Simulation summary

Crystal & Space group & Method & Remark & Total magnetic moment [μB per formula unit] \\
\hline
C₈H₇CuF₃N₄O₄S & Cc & r²SCAN+rVV10 & - & 0.00 \\
TlAu₈In₇Se₁₆ & P4̄ & HSEsol & - & 0.00 \\
MnMo2O7 & P42/m & DFT-PBE & - & 0.00 \\
CsEu(BH4)3 & P21212 & DFT (r2SCAN) & - & 7.00 \\
BAs & P6₃mc & r²SCAN+rVV10 & - & 0.00 \\
TmPaO₄ & P4/mmm & DFT (r2SCAN) & 4f moments left out & 0.00 \\
FeCoPdNi & Pmmm & DFT (r2SCAN) & another spin order may be lower & 5.87 \\
RbK4Ag3F12 & Im-3 & DFT (r2SCAN) & - & 2.0 \\